DFT results

Q: What does r2SCAN+U+rVV10 give for WCl4 (space group P-1)?
A: The nearest neighbours (W–Cl) is 2.31 Å.

Q: What does r²SCAN give for CaPd3Bi2 (space group C2/m) (remark: metallic, and in good metals electrons carry most of the heat)?
A: The bulk over shear modulus is 5.76, the longitudinal sound speed is 3.05 km/s, the transverse sound speed is 1.15 km/s, the mean sound speed is 1.30 km/s, the Debye temperature is 138 K and the minimum lattice thermal conductivity is 0.38 W/(m K).

Q: What does r2SCAN and r2SCAN+rVV10 give for AgInP2Se6 (space group P-31c)?
A: The highest polar longitudinal frequency is 446 cm-1.

Task: estimate the r2SCAN+rVV10 result for Pm-3m KMgF3(100) with a Cmcm LaRh(010) overlayer.
Answer: shortest distance across 2.92 Å and interface dipole 0.521 eV

Task: estimate the r2SCAN+rVV10 result for LiSi2N3 (space group Cmc21).
Answer: bulk modulus 171 GPa

Q: What does HSE06 with spin–orbit coupling give for free carriers (electrons) in BaZn3ScGaO7 (space group P63mc)?
A: The Seebeck coefficient at 900 K (doping 1e+18 per cm³) is -503 μV/K, the Seebeck coefficient at 900 K (doping 1e+19 per cm³) is -308 μV/K and the Seebeck coefficient at 900 K (doping 1e+20 per cm³) is -134 μV/K.

Task: estimate the HSE06 with spin–orbit coupling result for holes in BaCa2Ti2H14 (barium calcium titanium hydride) (space group I4/mmm).
Answer: Seebeck coefficient at 300 K (doping 1e+18 per cm³) 594 μV/K, Seebeck coefficient at 300 K (doping 1e+19 per cm³) 396 μV/K, Seebeck coefficient at 300 K (doping 1e+20 per cm³) 198 μV/K and Seebeck coefficient at 300 K (doping 1e+21 per cm³) 38 μV/K

Q: What does r2SCAN shifted to the HSE06 gap give for Na2LiMgH5 (space group Cmc21)?
A: The refractive index at 589 nm (along a) is 1.80, the refractive index at 589 nm (along b) is 1.79 and the refractive index at 589 nm (along c) is 1.81.

Task: estimate the revPBE result for orthorhombic LaInO3 (space group Pnma).
Answer: energy of formation -2.3 eV per atom

Q: What does SCAN give for WTi2Se6 (tungsten titanium selenide) (space group P-31m)?
A: The volume is 21 Å³ per atom.

Task: estimate the GGA-PBEsol result for Ta3AlC (tantalum aluminum carbide) (space group Cmcm).
Answer: lowest optical phonon at the zone centre (negative if imaginary) 88.24 cm⁻¹

Q: What does r²SCAN give for MnFe2Ni (space group I4/mmm)?
A: The electrons per atom (filled shells, Mn 3d) is 5.6, the band centre from the Fermi level (filled shells, Mn 3d) is -3.51 eV, the electrons per atom (filled shells, Fe 3d) is 6.7, the band centre from the Fermi level (filled shells, Fe 3d) is -3.05 eV, the electrons per atom (filled shells, Ni 3d) is 8.8 and the band centre from the Fermi level (filled shells, Ni 3d) is -2.39 eV.